Calculated properties

* KTlSiSeS2 in C2/m: r2SCAN+rVV10 shifted to the HSE06 gap refractive index for 589 nm light polarised at an angle of 21° to the a-axis 2.37, n_b(589 nm) 2.47, refractive index (589 nm, 55° from c) 2.52
* tetragonal Ag3AsS4 (silver tetrathioarsenate) in I-42m, No. 121, (001) face, half a layer of Ag termination above 2 S: r2SCAN surface energy 0.3 J/m^2
* monoclinic AcCuTe2 in P2_1/c, No. 14: r2SCAN+rVV10 cell volume per atom 30 Å³ per atom
* V5WFe4 in P4/mmm: r2SCAN (remark: doubtful; without LO-TO splitting) highest Γ-point phonon frequency 312 cm-1
* monoclinic Ti8CuSb2 in C2/m, No. 12: r2SCAN magnetic moment 0.0 μB per atom
* tetragonal strontium tin oxide, -3.6% [110] uniaxial strain, lateral dimensions fixed: PBEsol energy at which optical absorption first reaches 10 per micrometre 3.669 eV, reflectance (589 nm) 13.99 %, n(589 nm) 2.195, k (589 nm) 0.000, n(193 nm) 2.618, k (193 nm) 0.684
* anti-K2NiF4-type Ca4Bi2O, neutral oxygen vacancy, μ_O at the O-rich limit: r2SCAN+rVV10 E_f 6.7 eV
* rhombohedral ordered Sn0.5Ge0.5Te in R3m, No. 160: r2SCAN+rVV10 with HSE06 band edges p-type doping limit above the VBM -0.26 eV, n-type doping limit below the CBM 0.38 eV
* orthorhombic RbVOF3 in Pbam, No. 55: r2SCAN+U compression modulus 37 GPa
* monoclinic Y2Zr in C2/m, No. 12: r2SCAN magnetic moment 0.0 μB per atom
* substitutional Sb on the As or P site at the In0.5Ga0.5P/GaAs(001) heterointerface, incorporated dose: 0.78x10^14 at/cm2: r2SCAN impurity segregation energy (interface minus bulk GaAs) 0.00 eV, impurity segregation energy (interface minus bulk In0.5Ga0.5P) -0.11 eV, change in the band discontinuities ΔE_v and ΔE_c (In0.5Ga0.5P minus GaAs) 0.00 eV
* F-43m SiGe(110) on P63/m Si3N4(10-10): r2SCAN+rVV10 with HSE06 band edges barrier height for holes going from the film to the substrate 2.07 eV, barrier height for electrons going from the substrate to the film -2.71 eV
* TiFeAl2 in F-43m, at 600 K: r2SCAN median phonon MFP for thermal transport 9.4 nm, κ-weighted median phonon speed 3.9 km s⁻¹, thermal-conductivity-weighted median phonon lifetime 2.4 ps
* monoclinic InAl2As3 in Cc, No. 9, arsenic antisite on the indium site: DD-RSH-CAM charge-state transition level (1−/2−) referenced to the VBM 2.15 eV, charge-state transition level (1−/2−) under the CBM 0.02 eV
* orthorhombic CuTa2O6 (copper(II) tantalate) in Imm2, No. 44: HSE06 computed width of the largest electronic gap close to E_F 3.151 eV, computed E_LUMO − E_HOMO 3.151 eV, maximum spin magnetic moment on a single atom 0.754 Bohr magnetons; vs experimental value: CuTa2O6 (phase not stated): band gap 2.4 eV
* triclinic ScZn2SbSO5 in P1, No. 1: MACE-MPA-0 (machine-learned potential) E_f -1.8 eV atom⁻¹
* monoclinic MgHg2Zn3S6 in Cm, No. 8: SevenNet-0 (machine-learned potential) Voigt–Reuss–Hill shear modulus 21.07 GPa, aggregate Young's modulus Y (VRH) 56.21 GPa, VRH Poisson's ratio 0.334, aggregate compressional wave velocity V_P 4.144 km s⁻¹, transverse elastic wave velocity in the polycrystal 2.069 km s⁻¹, θ_D from the mean sound velocity 243.4 K
* ScAlO3 perovskite in Pnma, Mg on Sc's site: r2SCAN with HSE06 band edges (remark: further charges may be stable) charge-state transition level (0/1−) referenced to the VBM 1.00 eV, charge-state transition level (0/1−) under the CBM 5.58 eV
* rhombohedral CaMnF6 in R-3, No. 148, +1.5% (0001) biaxial strain, out-of-plane dimension fixed: WC magnetic moment 0.4 μB per atom
* PrNi9In2 in P4/mbm: r2SCAN number of electrons in occupied 5p states per In atom 2.4, band center ε_5p − E_F of occupied In states -3.84 eV
* cubic Ba4GeP4 in P-43n, No. 218: r2SCAN+rVV10 electron effective mass 2.00 m0
* trigonal HgReCl6 in P-31c, No. 163: r2SCAN+rVV10 shear modulus 7 GPa, Young modulus 18 GPa
* Y4Rh3In in P4/mmm: r2SCAN spectral width of the hyperbolic regime 0.00 eV, average interband ε₂ between 800 and 2500 nm 23
* pyrite-type silicon diphosphide: r2SCAN superconducting critical temperature T_c at μ* = 0.10 0.00 K, superconducting critical temperature T_c at μ* = 0.16 0.00 K